At the r²SCAN+rVV10 level, MoCoPd$_{3}$P$_{5}$ (P1) shows a cell volume V of 598.8 Å³, a number of formula units Z of 4 and a volume per atom of 14.97 Å³. At the GFN1-xTB (tight binding) level, willemite-II Si$_{3}$N$_{4}$ shows a cell volume V (Z = 4) of 291.9 Å³ and a volume per atom of 10.43 Å³. According to GGA-PBEsol, Nb$_{4}$CN$_{3}$ (Amm2) has a cell volume V of 172.6 Å³ and a number of formula units Z of 2. According to r²SCAN, HfTi$_{7}$MnB$_{18}$ (P6mm) has a cell volume V of 231.9 Å³ and a number of formula units Z of 1. According to GGA-PBEsol, As$_{2}$SeO$_{6}$ (Ccce) has a cell volume V (Z = 4) of 412.8 Å³. According to r²SCAN+U, TiV$_{15}$O$_{24}$ (P1) has a cell volume V (40 atoms) of 406.8 Å³. According to PBE+D3(BJ)+SOC, MoReS$_{2}$Se$_{2}$ (P$\bar{6}$m2) has a cell volume V of 108.0 Å³ and a number of atoms in the cell of 6. According to r²SCAN, Ni$_{6}$AlSi (Fm$\bar{3}$m) has a cell volume V of 341.1 Å³ and a number of formula units Z of 4. According to r²SCAN+D3(BJ), W$_{3}$NbS$_{4}$Te$_{4}$ (Pm) has a cell volume V (12 atoms) of 270.4 Å³ and a volume per atom of 22.53 Å³. According to PET-OMAD-S (machine-learned potential), HfIrRh$_{2}$ (P4/mmm) has a cell volume V of 59.42 Å³, a number of formula units Z of 1 and a volume per atom of 14.85 Å³. According to LDA, fluorite-type SnO$_{2}$ (Fm$\bar{3}$m) has a cell volume V of 126.8 Å³ and a number of formula units Z of 4. According to MACE-MPA-0 (machine-learned potential), Ba4LaNd3N4 (I4mm) has a cell volume V of 816.2 Å³ and a number of formula units Z of 2. According to PET-OMat-S (machine-learned potential), MnP-type RuAs has a cell volume V (Z = 4) of 123.7 Å³ and a volume per atom of 15.46 Å³. According to r²SCANh, Ag3Mg2SbO6 (C2/m) has a cell volume V of 307.9 Å³ and a number of formula units Z of 2. At the r²SCAN level, BaSr$_{3}$Pt$_{5}$ (Cmcm) shows a cell volume V of 958.7 Å³ and a number of formula units Z of 4. At the r²SCAN level, CaGdTl$_{2}$ (Fm$\bar{3}$m) shows a cell volume V of 451.7 Å³ and a number of formula units Z of 4. According to r²SCAN+rVV10, ThSbSe (P4/nmm) has a cell volume V (Z = 2) of 159.4 Å³ and a volume per atom of 26.56 Å³. At the GGA-PBE level, YAlScGaN4 (Cm) shows a cell volume V (Z = 2) of 192.7 Å³ and a volume per atom of 12.04 Å³. According to r²SCAN, Sr$_{5}$CoP$_{4}$ (P2$_{1}$/m) has a cell volume V of 552.4 Å³ and a number of atoms in the cell of 20. According to GGA-PBE, TaNb$_{2}$P$_{3}$ (Immm) has a cell volume V (Z = 2) of 196.0 Å³ and a volume per atom of 16.33 Å³. At the GGA-PBEsol level, TiIrO$_{4}$ (Cmmm) shows a cell volume V (Z = 2) of 126.1 Å³. At the r²SCAN level, Tl$_{4}$AgGaTe$_{4}$ (C2) shows a cell volume V of 679.4 Å³ and a number of atoms in the cell of 20. According to r²SCAN+rVV10, NaLiRa$_{2}$F$_{6}$ (Fm$\bar{3}$m) has a cell volume V of 564.8 Å³, a number of formula units Z of 4 and a volume per atom of 14.12 Å³. According to SevenNet-l3i5 (machine-learned potential), Rb5AgSOTe (P4mm) has a cell volume V of 376.3 Å³ and a number of atoms in the cell of 9. According to r²SCAN, TiIrGa (P$\bar{6}$2m) has a cell volume V (Z = 3) of 134.9 Å³. According to r²SCAN, MgZnSn$_{2}$As$_{4}$ (I$\bar{4}$) has a cell volume V of 423.2 Å³, a number of formula units Z of 2 and a volume per atom of 26.45 Å³. According to r²SCAN, Ba$_{4}$CdGa (P4/mmm) has a cell volume V (6 atoms) of 273.9 Å³. According to GGA-PBEsol, Cd$_{3}$HgSe$_{4}$ (R$\bar{3}$m) has a cell volume V (hexagonal axes) of 538.7 Å³ and a number of formula units Z of 3. At the PET-OMat-S (machine-learned potential) level, CaAl2Si2-type BaCd$_{2}$As$_{2}$ shows a cell volume V of 142.3 Å³ and a number of atoms in the cell of 5. According to r²SCAN+rVV10, AuScS$_{2}$ (R$\bar{3}$m) has a cell volume V (hexagonal axes) of 268.3 Å³ and a number of atoms in the cell of 12. At the GGA-PBEsol level, Cs$_{4}$SnPb$_{3}$F$_{12}$ (Im$\bar{3}$m) shows a cell volume V of 873.3 Å³, a number of formula units Z of 2 and a volume per atom of 21.83 Å³. At the AM05 level, HfTaSi (Pnma) shows a cell volume V (Z = 4) of 206.1 Å³.